{"compound": "L12 NbZn3", "method": "PBEsol+DMFT", "calculated band gap [eV]": 0.00}
{"compound": "Ag4 Cl9 Rb3", "space_group": "R-3m", "method": "DFT-HSE06", "calculated band gap [eV]": 0.00}
{"compound": "crystalline Ir3Sc/amorphous HfO2, with 2 O/nm² at the interface", "method": "r2SCAN with HSE06 band edges", "remark": "a learned potential made the glass; doubtful", "p-type Schottky barrier height [eV]": 3.423}
{"compound": "BiScO3", "space_group": "C2/c", "system": "Pb on Bi's site, in the growth that favours it most", "method": "r2SCAN with HSE06 band edges", "ΔHf (EF = E_VBM + Eg/2) [eV]": 0.23}
{"compound": "Fm-3m LiF(100) on Fm-3m CsF(100)", "method": "r2SCAN+rVV10", "work of interfacial separation [J/m²]": 0.270, "d_min (film–substrate) [angstrom]": 1.87, "interface dipole barrier [eV]": 0.778}
{"compound": "WO3 (001) covered by ScAs (100)", "method": "r2SCAN+rVV10", "d_min (film–substrate) [angstrom]": 2.06, "interface dipole barrier [eV]": -2.17}
{"compound": "Al1 Au1 Ni1 Zr1", "space_group": "P-3m1", "method": "DFT-r2SCAN", "G [GPa]": 70.0, "tensile modulus [GPa]": 182, "Poisson ratio": 0.30, "crystal density [g/cm3]": 9.40, "modulus of hydrostatic compression [GPa]": 153, "universal anisotropy factor AU": 0.36}
{"compound": "Ir5 Rh1 Ta6", "space_group": "Immm", "method": "DFT-r2SCAN", "position of the reflectivity dip [nm]": 730, "reflectance at the dip [%]": 36}
{"compound": "ZrRu (111)/BaSi2O5 (100) Schottky contact", "method": "r2SCAN+rVV10 with HSE06 band edges", "remark": "this method failed a lab check: a barrier's change between two metals on one substrate", "n-type Schottky barrier height [eV]": 0.85, "p-type Schottky barrier height [eV]": 5.84}
{"compound": "Mo2Ag2Cu", "space_group": "I4mm", "method": "HISS", "calculated band gap [eV]": 0.00}
{"compound": "B3 Fe5 Mn1", "space_group": "P-1", "method": "DFT-r2SCAN", "heat of formation [eV atom⁻¹]": -0.24}
{"compound": "Co1 Ru1 V1 Zn1", "space_group": "F-43m", "method": "DFT-r2SCAN", "σ_abs/V for a small spherical nanoparticle in water at λ = 400–700 nm [μm²/μm³]": 6.7, "σ_abs/V for a small spherical nanoparticle in water at λ = 700–1350 nm [μm²/μm³]": 2.1}
{"compound": "Ga2Te3", "space_group": "R-3m", "method": "rVV10", "mean density of states in a window of roughly ±0.2 eV centred on EF [states/eV per atom]": 0.420}
{"compound": "Mg3 O2 Se1", "space_group": "Cmc2_1", "method": "PET-OMAD-S+D3(BJ) (machine-learned potential)", "mean κ_lat (T = 300 K) [W/mK]": 7.543, "κl,avg (300 K, no isotope scattering) [W/mK]": 7.749}
{"compound": "ScIn2Se4", "space_group": "R-3m", "method": "r2SCAN+rVV10", "principal EFG component Vzz at the Sc site [×10²¹ V/m²]": 0.01, "principal EFG component Vzz at the In site [×10²¹ V/m²]": -2.70, "In quadrupolar asymmetry parameter ηQ": 0.00, "magnitude of the In quadrupole coupling constant [MHz]": 50.4, "highest zero-field quadrupole resonance frequency of the In nuclei [MHz]": 8.40}
{"compound": "Li1 O1 Tl1", "space_group": "Pmmn", "method": "r2SCAN+rVV10", "principal EFG component Vzz at the Li site [×10²¹ V/m²]": -0.191, "Li quadrupolar asymmetry parameter ηQ": 0.21, "magnitude of the Li quadrupole coupling constant [MHz]": 0.185, "highest zero-field quadrupole resonance frequency of the Li nuclei [MHz]": 0.093, "principal EFG component Vzz at the Tl site [×10²¹ V/m²]": 42.0, "Tl quadrupolar asymmetry parameter ηQ": 0.51}